DFT results

| crystal | space group | method | result |
|---|---|---|---|
| HfSiTe (hafnium silicon telluride) | P4/nmm | PBE | unit cell volume 139.7 Å³; number of atoms in the cell 6 |
| GdZr6MoO16 | C2 | r2SCAN | unit cell volume 552.0 Å³; number of atoms in the cell 48 |
| CaIn2O4 (calcium indate) | R-3m | r²SCAN+rVV10 | unit cell volume (hexagonal axes, Z = 3) 309.8 Å³; volume per atom 14.75 Å³ |
| CoAgCu2 | Pmm2 | EAM (force field) | unit cell volume 53.25 Å³; number of atoms in the cell 4; volume per atom 13.31 Å³ |
| BaZnW2Te6 | P1 | r2SCAN | unit cell volume (20 atoms) 644.8 Å³ |
| tetragonal dimanganese boride | I4/mcm | MACE-MPA-0 (a learned potential that was trained on PBE), at its own relaxed structure and not DFT's | unit cell volume 106.3 Å³; number of atoms in the cell 12 |
| Ca3Zn9InGa2 | Fmm2 | SevenNet-0 (machine-learned potential) | unit cell volume (60 atoms) 1201 Å³ |
| ZrNb5C4 | C2/m | r2SCAN | unit cell volume 270.0 Å³; number of formula units Z 2; volume per atom 13.50 Å³ |
| VO2 (vanadium dioxide) | P2_1/c | HSE06 | unit cell volume (12 atoms) 131.5 Å³ |
| pyrochlore lanthanum hafnate | Fd-3m | PBEsol | unit cell volume (88 atoms) 1228 Å³ |
| LuMnGe | Pnma | PBE | unit cell volume (Z = 4) 219.7 Å³; volume per atom 18.31 Å³ |
| Ca12Y18ZnGe18 | R-3m | r2SCAN | unit cell volume (hexagonal axes, Z = 3) 3762 Å³ |
| Cu2ZnO3 | Pmmn | r2SCAN | unit cell volume 121.9 Å³; number of atoms in the cell 12 |
| Y4AuZn | P4/mmm | PBEsol | unit cell volume (Z = 1) 152.4 Å³ |
| AgCuF2 | P4/mmm | PBE | unit cell volume (Z = 1) 56.33 Å³; volume per atom 14.08 Å³ |
| Sr6Bi3O | Cmc2_1 | r²SCAN+rVV10 | unit cell volume (Z = 4) 1564 Å³; volume per atom 39.11 Å³ |
| InOCl | Pmmn | optB86b-vdW | unit cell volume (6 atoms) 118.5 Å³ |
| ZnWO3 | R-3c | PBE | unit cell volume (hexagonal axes, Z = 6) 325.9 Å³; volume per atom 10.86 Å³ |
| SnSi4CGe4 | R3m | r2SCAN | unit cell volume (hexagonal axes, 30 atoms) 611.3 Å³ |
| Al2Se3 (aluminum selenide) | P6_1 | PET-OMat-S (machine-learned potential) | unit cell volume 770.4 Å³; number of formula units Z 6 |
| (NH4)2KMoF6 | Fm-3m | r2SCAN | unit cell volume 753.8 Å³; number of atoms in the cell 72; volume per atom 10.47 Å³ |
| Ga2Al2NAs3 | P-4m2 | GFN1-xTB (tight binding) | unit cell volume (Z = 1) 156.6 Å³ |
| NaBaNiGe | Cmcm | r2SCAN | unit cell volume (Z = 4) 512.5 Å³; volume per atom 32.03 Å³ |
| Zr2GeO6 | I4/mmm | rigid-ion Morse (force field) | unit cell volume (Z = 2) 187.6 Å³; volume per atom 10.42 Å³ |